Simulation summary

Rb2SbSeCl5 [I4mm] by r²SCAN => unit cell volume (18 atoms) 546.1 Å³
ZrVSb [I4/mmm] by PET-MAD-S 1.6 (machine-learned potential) => unit cell volume (12 atoms) 233.9 Å³
TiMgO2 [R-3m] by HSE => conventional cell volume (hexagonal axes) 116.9 Å³, number of atoms in the cell 12
H4B2O4 [P21/c] by r²SCAN+D3 => volume of the conventional unit cell (40 atoms) 342.0 Å³, volume per atom 8.550 Å³
CuSrAs [P6_3/mmc] by LDA => unit-cell volume 126.0 Å³, number of formula units Z 2, volume per atom 21.01 Å³
CuCaP [P6_3/mmc] by PET-MAD-S 1.6 (machine-learned potential) => cell volume 109.7 Å³, number of atoms in the cell 6
W3CP [Cmcm] by GGA-PBEsol => unit cell volume (Z = 4) 254.2 Å³, volume per atom 12.71 Å³
Ga3AlPBi3 [Cm] by PET-OMAD-S (machine-learned potential) => cell volume 453.7 Å³, number of atoms in the cell 16